Calculated properties

* AgScSe2 [P212121, #19]: r²SCAN 11 component of the elastic stiffness tensor in Voigt notation 87.9 GPa, 12 component of the elastic stiffness tensor in Voigt notation 43.2 GPa, 13 component of the elastic stiffness tensor in Voigt notation 49.4 GPa, 22 component of the elastic stiffness tensor in Voigt notation 92.4 GPa, 23 component of the elastic stiffness tensor in Voigt notation 57.7 GPa, 33 component of the elastic stiffness tensor in Voigt notation 105 GPa
* HfW2C3 [P-3m1, #164]: PBEsol min. optical phonon freq. at Γ (imag. as negative) 73.44 cm-1